First-principles data

Al₂AsP (P4̄m2)
functional: DFT (PBE)
unit cell volume: 177.1 Å³
number of formula units Z: 2

WSi (P2₁3)
functional: r2SCAN meta-GGA
unit cell volume: 114.8 Å³
number of atoms in the cell: 8

Zn3HgS2Se2 (C2)
functional: DFT (PBEsol)
unit cell volume: 353.9 Å³
number of atoms in the cell: 16

NaGe26Te27 (Fm-3m)
functional: HSEsol
unit cell volume (216 atoms): 5579 Å³
volume per atom: 25.83 Å³

Li₂CaTiO₄ (P3₁21)
functional: r2SCAN meta-GGA
unit cell volume (24 atoms): 283.0 Å³

NaPt₃Cu₂₂ (P4/nmm)
functional: r2SCAN meta-GGA
unit cell volume (52 atoms): 677.0 Å³

LuOs₂Si₂ (I4/mmm)
functional: DFT (PBEsol)
unit cell volume (Z = 2): 161.1 Å³
volume per atom: 16.11 Å³

NdCuBi₂ (P4/nmm)
functional: r²SCAN+rVV10
unit cell volume: 203.1 Å³
number of formula units Z: 2

Hf₁₁N₁₂ (P1̄)
functional: DFT (PBEsol)
unit cell volume: 270.5 Å³
number of atoms in the cell: 23

ZnCd₂HgSe₄ (Cm)
functional: r²SCAN+SOC
unit cell volume (16 atoms): 436.8 Å³

CdBe4S5 (R3m)
functional: PET-MAD-S 1.6 (machine-learned potential)
unit cell volume (hexagonal axes, 30 atoms): 490.1 Å³
volume per atom: 16.34 Å³

In₅Ga₃Se₇S (P3m1)
functional: PET-MAD-S 1.6+D3(BJ) (machine-learned potential)
unit cell volume: 432.9 Å³
number of formula units Z: 1

TaZr₂ (Cmmm)
functional: r2SCAN meta-GGA
unit cell volume: 253.2 Å³
number of formula units Z: 4
volume per atom: 21.10 Å³

Fr₂GeF₆ (Fm3̄m)
functional: r²SCAN+rVV10
unit cell volume (36 atoms): 742.3 Å³
volume per atom: 20.62 Å³

RbAuSeTe₂ (C2/c)
functional: r2SCAN meta-GGA
unit cell volume (20 atoms): 715.1 Å³
volume per atom: 35.75 Å³

YSc₂Ga₂N₅ (I4mm)
functional: DFT (PBEsol)
unit cell volume (Z = 2): 228.5 Å³

BaSrCu₃O₅ (Amm2)
functional: r2SCAN meta-GGA
unit cell volume: 282.6 Å³
number of formula units Z: 2
volume per atom: 14.13 Å³

ThB₁₂ (thorium dodecaboride) (Fm3̄m)
functional: r2SCAN meta-GGA
unit cell volume (52 atoms): 438.9 Å³

Sc₁₂NbC₇ (R3̄)
functional: r2SCAN meta-GGA
unit cell volume (hexagonal axes): 992.4 Å³
number of formula units Z: 3

HfZrV₂Sn₂ (Cmcm)
functional: HSE06 hybrid DFT
unit cell volume: 459.5 Å³
number of formula units Z: 4

Cu₃Ga₂Sb (P4/mmm)
functional: DFT (PBEsol)
unit cell volume: 92.56 Å³
number of formula units Z: 1

Nb₅InC₂ (Immm)
functional: r2SCAN meta-GGA
unit cell volume: 242.7 Å³
number of atoms in the cell: 16

TaAsP (P-1)
functional: LC-ωPBE
unit cell volume: 98.02 Å³
number of atoms in the cell: 6

BaPb2P2 (P-3m1)
functional: r2SCAN meta-GGA
unit cell volume (Z = 1): 158.2 Å³

AuBe5-type LuCu₅
functional: LDA+SOC
unit cell volume (24 atoms): 310.7 Å³

CaAl₂ (R3̄m)
functional: TM
remark: doubtful: it relaxed to a cell whose proportions differ from the given one's by over 8%
unit cell volume (hexagonal axes): 208.3 Å³
number of formula units Z: 3

Rh₂AlSi₂ (C2/m)
functional: r2SCAN meta-GGA
unit cell volume (Z = 2): 143.6 Å³
volume per atom: 14.36 Å³

HfTi₃N (Pmn2₁)
functional: r2SCAN meta-GGA
unit cell volume: 155.5 Å³
number of formula units Z: 2
volume per atom: 15.55 Å³

Ag₃Cu₂F₇ (I4/mmm)
functional: r²SCAN+U
unit cell volume: 316.3 Å³
number of formula units Z: 2

Mg₆Rh (Cmcm)
functional: r2SCAN meta-GGA
unit cell volume (28 atoms): 568.4 Å³

TlNiInF₆ (P312)
functional: SCAN+rVV10
unit cell volume: 151.5 Å³
number of atoms in the cell: 9

cubic cadmium selenide (F4̄3m)
functional: PET-MAD-S 1.6+D3(BJ) (machine-learned potential)
unit cell volume: 226.9 Å³
number of formula units Z: 4